DFT (r2SCAN) run on Bi4Cu3V2O14 [P-1, No. 2] finished: shear modulus = 31.7 GPa, Young's modulus = 80.9 GPa, Poisson ratio = 0.27, density = 7.27 g/cm³, hydrostatic bulk modulus = 50.4 GPa, universal anisotropy index = 2.6
r2SCAN+rVV10 run on fcc Au(111)/rhombohedral KLaO2(10-14), coincidence cell 3 finished: shortest distance across = 2.21 Å, interface dipole = 1.97 eV
r2SCAN+rVV10 run on CsAg2PS4 [I222, No. 23] finished: hole mass (along b) = 0.51 m_e, hole mass (along c) = 0.57 m_e, hole mass (along a) = 0.57 m_e
r2SCAN+rVV10 run on monoclinic NbSb2(10-1)/orthorhombic NdGaO3(110) (remark: this method failed a lab check: work of separation) finished: work of separation = 0.728 J/m²
AMSET without the carriers' screening of phonons (r2SCAN's bands fitted to HSE06's, with spin-orbit coupling) run on Ru2ZnGa4Ge [P4_2/m, No. 84], temperature: 600, bands: hse06, carriers: holes, doping: 19 finished: mobility of holes at 600 K by AMSET = 66 cm²/(V s), mobility of holes at 600 K by AMSET along the second-best axis = 63 cm²/(V s), share of polar phonons in the pure crystal's scattering of holes at 600 K = 98 %, rate at which polar phonons scatter holes in the pure crystal at 600 K = 58.0 per ps, mobility with 10¹⁹ holes per cm³ at 600 K by AMSET = 60 cm²/(V s), conductivity with 10¹⁹ holes per cm³ at 600 K by AMSET = 97 S/cm
r2SCAN with spin–orbit coupling run on Y2Co2B2CN [P4mm, No. 99] finished: orbital moments (spins along c, Co) = 0.025 μB, orbital moments (spins along a, Co) = 0.049 μB
AM05 run on Cs2HgSn3Se8 [P2_12_12_1, No. 19] finished: energy of formation = -0.61 eV/atom
r2SCAN+rVV10 run on Mg6Sb5 [R-3c, No. 167] finished: shear modulus = 5.5 GPa, Young's modulus = 16.0 GPa, Poisson ratio = 0.44, density = 4.05 g/cm³, hydrostatic bulk modulus = 44.2 GPa, universal anisotropy index = 24
WC run on La2Sb [Pnma], (001) surface, 21.0 Å film finished: work function = 2.20 eV
DFT (LDA) run on C14H12O8S4 [P-1, No. 2], uniaxially strained by -0.5% along [001] finished: calculated band gap = 0.70 eV
DFT (r2SCAN) run on double perovskite Ba2ScTaO6 finished: static permittivity = 38.4
DFT (r2SCAN) run on Sc3CBi [Pm-3m] (remark: metallic, and in good metals electrons carry most of the heat) finished: bulk over shear modulus = 1.37, longitudinal sound speed = 5.61 km/s, transverse sound speed = 3.41 km/s, mean sound speed = 3.77 km/s, Debye temperature = 420 K, minimum lattice thermal conductivity = 0.97 W/(m K)
DFT (r2SCAN) run on skippenite (Bi2TeSe2), Te 3d core level, reference: NiTe2, in space group 164 finished: binding energy from the valence band top = 571.76 eV, binding energy shift = -0.86 eV, initial state part of the shift = -1.34 eV, screening part of the shift = 0.48 eV
r2SCAN+rVV10 run on BaPdAs2O7 [C2/m] finished: bulk modulus = 46 GPa
hybrid DFT (HSE06) run on Si3C2Sn [P3m1, No. 156], -0.75% (0001) biaxial strain finished: density of states within about 0.4 eV of the Fermi level = 0.082 states/eV per atom, energy relative to the unstrained cell = 1.491 meV/atom, mean in-plane stress, positive in tension = -2.206 GPa
DFT (r2SCAN) run on Ba4Ag2In [R-3m] finished: net moment = 0.06 μB/atom
DFT (r2SCAN) run on AlB2-type niobium diboride [P6/mmm, No. 191], B 1s core level, reference: ZrB2, in space group 191 finished: binding energy from the Fermi level = 188.68 eV, binding energy shift = 0.78 eV, initial state part of the shift = 0.90 eV, screening part of the shift = -0.12 eV
r2SCAN+rVV10 run on MoO2ICl [Cc, No. 9] finished: energy above hull = 22 meV/atom, cohesive energy = 4.35 eV/atom, density = 4.25 g/cm³, formation energy with spin-orbit coupling = -1.455 eV/atom
r2SCAN with HSE06 band edges run on Ba2B4Se13 [P21/c], interstitial H (remark: further charges may be stable) finished: transition level above valence band (+1/-1) = 0.82 eV, transition level below conduction band (+1/-1) = 1.42 eV
hybrid DFT (HSE06) run on cubic boron monoarsenide [F-43m, No. 216] finished: calculated band gap = 1.83 eV; vs measured: band gap = 1.82 eV (zincblende)
DFT (r2SCAN) run on KNaTeBr4Cl2 [C2, No. 5] finished: calculated smallest direct gap = 2.921 eV
hybrid DFT (HSE06) run on RhNiMg2 [P4/mmm, No. 123] (remark: without LO-TO splitting) finished: top optical phonon = 337 cm-1
DFT (r2SCAN) run on Na3MnCr2Se6 [C2/m] finished: mean Bader basin volume (Na) = 9.4 Å³, mean Bader basin volume (Mn) = 11.4 Å³, mean Bader basin volume (Cr) = 10.9 Å³, mean Bader basin volume (Se) = 31.7 Å³
DFT (r2SCAN) run on V12Au3Si [Pmmm, No. 47] finished: net moment = 0.00 μB/atom